DFT results

With r2SCAN+rVV10, we obtain for C12H12N2S2 (P21) a cell volume per atom of 10.2 Å³/atom.
With DFT (r2SCAN), we obtain for the (0 0 1) facet of cristobalite-type GeO2 (P41212) (outermost layer O, subsurface Ge) an occupied surface-state energy relative to the VBM of 1.47 eV and a scalar surface stress ½ Tr f (positive if tensile) of 0.4 N/m.
Calculations on C10H10AuN2Te8 (P-1) with B3PW91 (remark: doubtful) yield a calculated Eg^dir of 0.531 eV.
With r2SCAN+SOC, we obtain for ordered Ta2.5Nb0.5C2 (P4/m) (under an applied pressure of 1.5 GPa) a cell volume per atom of 12.0 Å³/atom.
With DFT (r2SCAN), we obtain for Mg2MnCl6 (C2/m) (moments aligned ferromagnetically) (remark: doubtful) a mh* (harmonic average over directions) of 1.536 m_0.
Calculations on Y5GaS9 (P-1) with r2SCAN+rVV10 yield a stiffness matrix element C45 of -2.5 GPa, a stiffness matrix element C46 of 1.7 GPa and a stiffness matrix element C56 of -0.9 GPa.
With r2SCAN+rVV10 with HSE06 band edges, we obtain for the orthorhombic Sr3P4(110)/cubic GaAs(100) interface a valence band offset Ev(Sr3P4) − Ev(GaAs) of -0.308 eV and a conduction band offset Ec(Sr3P4) − Ec(GaAs) of -0.113 eV.
Calculations on cubic TiN(100) on top of cubic Tl2PtCl6(100) with r2SCAN+rVV10 yield a closest atomic contact across the interface of 2.62 Å and a dipole potential step across the interface of -1.96 eV.